Calculated properties

With r2SCAN+rVV10 with HSE06 band edges, we obtain for Li on Cd's site in HgCd3S4 in P-43m (in the growth that favours it most) a formation energy with Fermi level at valence band top (charge +1) of 0.62 eV and a formation energy with Fermi level at valence band top (charge -1) of 1.29 eV.
Calculations on Sc on Mg's site in Mg2C in Fm-3m (in the growth that favours it most) with r2SCAN with HSE06 band edges yield a formation energy with Fermi level at valence band top (charge +1) of -0.84 eV and a formation energy with Fermi level at valence band top (charge 0) of 0.54 eV.
Calculations on Mg on Li's site in LiAlSi2O6 in C2/c (in the growth that favours it most) with r2SCAN with HSE06 band edges yield a formation energy with Fermi level at valence band top (charge +1) of -4.14 eV and a formation energy with Fermi level at valence band top (charge -1) of 9.04 eV.
Calculations on interstitial H in As1 O1 Y1 Zn1 in P4/nmm (in the growth regime where the defect forms most readily) with r2SCAN with HSE06 band edges yield a formation energy with Fermi level at valence band top (charge +1) of 1.54 eV, a formation energy with Fermi level at valence band top (charge 0) of 2.63 eV and a formation energy with Fermi level at valence band top (charge -1) of 2.69 eV.